First-principles data

Compound, Space group, System, Theory, Remark, Result
Ta₆Nb₃Mo, "P2₁/m, no. 11", -, r²SCAN, -, electron occupation of the 5d subshell per tantalum atom 4.0; barycentre of the filled part of the Ta 5d band referenced to the Fermi energy -1.77 eV; electron occupation of the 4d subshell per niobium atom 4.3; barycentre of the filled part of the Nb 4d band referenced to the Fermi energy -1.72 eV; electron occupation of the 4d subshell per molybdenum atom 5.3; barycentre of the filled part of the Mo 4d band referenced to the Fermi energy -1.98 eV
K4VP2S9, Pna21, -, r2SCAN+rVV10, -, average Bader charge of K 0.84 e; average Bader charge of V 1.60 e; average Bader charge of P 1.69 e; average Bader charge of S -0.93 e
Mg₂BN₂Cl, "C2/c, no. 15", -, PBEsol0, -, theoretical Eg 5.44 eV
ferroelectric LiNbO3, R3c, -, r²SCAN, signs depend on the cell's orientation, electro-optical coefficient r33 26.2 pm/V; electro-optical coefficient r51 16.8 pm/V; electro-optical coefficient r13 9.07 pm/V; electro-optical coefficient r22 5.20 pm/V
CaBi₂O₄, "C2/m, no. 12", "Bi on the Ca site, at the chemical potential limit most favorable to the defect", r2SCAN with HSE06 band edges, further charges may be stable, energy of formation for net charge +3 with the electron chemical potential at the VBM -3.96 eV; energy of formation for net charge +2 with the electron chemical potential at the VBM -2.72 eV; energy of formation for net charge +1 with the electron chemical potential at the VBM -1.73 eV
C₁₀H₄Cl₅NO₂S, "P1̄, no. 2", -, r2SCAN+rVV10, -, electron occupation of the 2p subshell per nitrogen atom 1.9; occupied N 2p band centre relative to the VBM -7.82 eV; electron occupation of the 3p subshell per sulfur atom 3.7; occupied S 3p band centre relative to the VBM -3.12 eV; electron occupation of the 3p subshell per chlorine atom 5.0; occupied Cl 3p band centre relative to the VBM -3.29 eV
YInAl, P63/mmc, (10-13) surface, r²SCAN, -, WF 3.87 eV
LaHg₃Al, "I4mm, no. 107", "biaxial ε∥ = +0.5%, (001) plane", LDA, -, electronic density of states near the Fermi level (within about 0.2 eV) 0.395 states/eV per atom; elastic strain energy 0.286 meV per atom; mean in-plane stress (negative in compression) 0.453 GPa
Mn₂Pt₃Cu, "Pmmm, no. 47", -, r²SCAN, -, C11 315 GPa; C12 160 GPa; C13 89.1 GPa; C22 257 GPa; C23 158 GPa; C33 327 GPa
TiNBr on GaS, -, -, r2SCAN+rVV10 with HSE06 band edges, -, CBO (TiNBr relative to GaS) -1.83 eV
LiMg6ScO8, P4/mmm, -, r²SCAN, -, Sc quadrupolar coupling constant CQ (absolute value) 8.14 MHz; position of the highest-frequency peak in the scandium NQR spectrum 1.74 MHz
tetragonal PtS, -, -, r²SCAN, -, fixed-lattice el-ph contribution to dE_g/dT at 300 K -0.19 meV/K; constant-volume zero-point band-gap renormalisation -29 meV; explicit electron-phonon contribution to the Eg shift at 300 K (zero-point plus thermal) -72 meV
"a-Si-Sr-O-N (cation ratio Si:Sr = 83:17, N/(N+O) = 0.67)", -, -, r2SCAN+rVV10, a learned potential made the glass, specific heat capacity in the harmonic approximation at 100 K 0.199 J g⁻¹ K⁻¹; specific heat capacity in the harmonic approximation at 150 K 0.323 J g⁻¹ K⁻¹; specific heat capacity in the harmonic approximation at 200 K 0.433 J g⁻¹ K⁻¹; specific heat capacity in the harmonic approximation at 250 K 0.527 J g⁻¹ K⁻¹; specific heat capacity in the harmonic approximation at 300 K 0.607 J g⁻¹ K⁻¹; specific heat capacity in the harmonic approximation at 400 K 0.726 J g⁻¹ K⁻¹
SrMg₂Zn₂Si₂, "R3̄m, no. 166", -, r²SCAN, -, average Bader charge of Sr 1.34 e; average Bader charge of Mg 1.53 e; average Bader charge of Zn -0.48 e; average Bader charge of Si -1.72 e
Pt4SeS3O16, Imm2, -, SevenNet-0 (machine-learned potential), doubtful: it relaxed to a cell whose proportions differ from the given one's by over 8%, volume 13.3 Å^3/atom
Cu₆Zn₂Ga, "C2/m, no. 12", -, r²SCAN, -, average Bader charge of Cu -0.09 e; average Bader charge of Zn 0.21 e; average Bader charge of Ga 0.11 e
In₂Al₂N₃As, "P4̄m2, no. 115", -, PBEsol, -, electronic density of states near the Fermi level (within about 0.2 eV) 0.295 states/eV per atom
a-NbTiOx (Nb:Ti = 69:31), -, -, r2SCAN+rVV10, a learned potential made the glass, specific heat capacity in the harmonic approximation at 500 K 0.630 J g⁻¹ K⁻¹; specific heat capacity in the harmonic approximation at 600 K 0.653 J g⁻¹ K⁻¹
Cu₆MnTaSe₈, "F4̄3m, no. 216", -, r²SCAN, -, occupied Se 4p band centre relative to the VBM -3.37 eV
Ca₂MnI₆, "P3̄1m, no. 162", under 1 GPa pressure, rev-vdW-DF2, -, volume 35.7 Å^3/atom
C₁₂H₁₀O₂S₂, "P2₁/c, no. 14", -, r2SCAN+rVV10 shifted to the HSE06 gap, -, refractive index at 589 nm nearly parallel to a* 1.87; RI at 589 nm (along b) 2.01; RI at 589 nm (4° from the c axis) 2.17
AgScSnS₄, "Imma, no. 74", -, r²SCAN, -, mean onsite force constant of the silver atoms 53 N/m; mean onsite force constant of the scandium atoms 122 N/m; mean onsite force constant of the tin atoms 155 N/m; mean onsite force constant of the sulfur atoms 122 N/m
LaIr3B2, P6/mmm, -, PBEsol, -, min. optical phonon freq. at Γ (imag. as negative) 88.28 cm-1
Ni₃Pt₄B₂, "C2/m, no. 12", -, r²SCAN, -, Fermi-level density of states g(EF) in the presence of SOC 0.54 per eV per atom; cohesive energy per atom with spin-orbit coupling (SOC) 5.30 eV atom⁻¹